Computed values

Task: estimate the r2SCAN result for Zn3Al in Pm-3m.
Answer: root-mean-square Fermi velocity 16.19 10⁵ m/s, plasma frequency along a 11.42 eV, plasma frequency along b 11.42 eV and plasma frequency along c 11.42 eV